Computed values

* HfZrO4 (Pc), complex of a substitutional lanthanum impurity at the hafnium site and a substitutional magnesium impurity at the hafnium site, ordered mixed crystal: hybrid DFT (HSE06) (remark: the host may rearrange around La_Hf–Mg_Hf(+2); the host may rearrange around La_Hf–Mg_Hf(+1)) (+/2+) charge transition level above the VBM 0.40 eV, (+/2+) charge transition level below the CBM 5.19 eV
* SrAg6F8 (R-3), p-type transport: HSE06+SOC (remark: The holes are so heavy that they may hop rather than move in bands, which the calculation assumes) (S²σ/τ)_max at T = 300 K 2.6 ×10¹⁰ W/(m K² s), (S²σ/τ)_max at T = 600 K 4.1 ×10¹⁰ W/(m K² s), (S²σ/τ)_max at T = 900 K 5.3 ×10¹⁰ W/(m K² s)
* Cu3VTe3Se (R3m): DFT (r2SCAN) formation energy per atom -0.37 eV atom⁻¹
* SbPO4 (Cmcm): GW (G0W0 from PBEsol) calculated band gap Eg 5.44 eV
* BaGdAuS3 (Cmcm): DFT (r2SCAN) mh* (∥ a) 0.52 m_0, hole effective mass along c 1.4 m_0, b-axis hole effective mass 2.4 m_0
* Y2Br4ICl (Cm): r2SCAN+D3(BJ) lowest zone-center optical phonon frequency (negative if imaginary) 41.15 cm^-1
* NiRh3 (I4/mmm): DFT (r2SCAN) EFG Vzz (Ni) -1.08 ×10²¹ V/m², ηQ(Ni) 0.00, absolute value of eQV_zz/h at the nickel nucleus 4.22 MHz, highest pure quadrupole resonance frequency of nickel 2.11 MHz
* V2CP MAX phase (P63/mmc), (0001) surface plane, half a layer of P termination above V: DFT (r2SCAN) specific surface energy 2.11 J/m2
* In6WO12 (R-3): hybrid DFT (HSE06) electronic dielectric constant 4.49, index of refraction 2.12, birefringence 0.055, reflectance R (hν < Eg) 0.129, electronic polarisability 30.1 Å³ per formula unit
* SrNiTeO6 (P312), +1.2% biaxial strain in the (0001) plane: PBEsol+U average high-frequency dielectric constant 5.421, long-wavelength index of refraction (isotropic average) 2.328
* Ca2GeSe4 (Pnma): r2SCAN+rVV10 bulk modulus B0 39 GPa
* scheelite-type SrMoO4 (I41/a), molybdenum interstitial: r2SCAN with HSE06 band edges (remark: further charges may be stable) unpaired electron number in the q = +4 state 0.00, unpaired electron number in the q = +3 state 1, unpaired electron number in the q = +2 state 0.00, unpaired electron number in the q = +1 state 1, unpaired electron number in the q = 0 state 0.00